First-principles data

Calculations on TlVO3 (Pnma) with DFT (r2SCAN) yield a net magnetization of 0.00 μB per atom.
With DFT (r2SCAN), we obtain for K3 Pr1 S3 (No. 167) (remark: 4f moments left out) a net magnetization of 0.00 μB per atom.
With r2SCAN+U+rVV10, we obtain for MnSiO3 (R-3) a net magnetization of 0.00 μB per atom.
With r2SCAN+rVV10, we obtain for O5 Pb3 Si1 (No. 1) a net magnetization of 0.00 μB per atom.
Calculations on Ag1 Au2 Cs1 Te2 (No. 66) with r2SCAN+rVV10 yield a net magnetization of 0.00 μB per atom.
Calculations on Li3 N2 Y1 (No. 164) with DFT (r2SCAN) yield a net magnetization of 0.00 μB per atom.
Calculations on Ga1 Ge3 La2 Ni2 (No. 38) with DFT (LDA) yield a net magnetization of 0.00 μB per atom.
Calculations on LuCuGe (P63mc) with DFT (r2SCAN) yield a net magnetization of 0.00 μB per atom.
Calculations on Ba1 Lu2 Te4 (No. 63) with r2SCAN+rVV10 yield a net magnetization of 0.00 μB per atom.
With DFT (PBEsol), we obtain for Au1 Sb3 (No. 166) a net magnetization of 0.00 μB per atom.
Calculations on La2Pt3Bi (R-3m) with DFT (PBE) yield a net magnetization of 0.00 μB per atom.
Calculations on Ba2 Ni1 O5 Ti1 (No. 123) with r2SCAN+rVV10 yield a net magnetization of 0.00 μB per atom.
Calculations on samarium vanadate (No. 14) with DFT (r2SCAN) (remark: 4f moments left out) yield a net magnetization of 0.00 μB per atom.
Calculations on Fe1 I1 Y1 (No. 194) with r2SCAN+rVV10 (remark: the magnetic order is undecided) yield a net magnetization of 0.40 μB per atom.
Calculations on beryllium silicon nitride (No. 115) with hybrid DFT (HSE06) yield a net magnetization of 0.00 μB per atom.
Calculations on Ir1 K2 Pt1 Te4 (No. 164) with DFT (r2SCAN) yield a net magnetization of 0.00 μB per atom.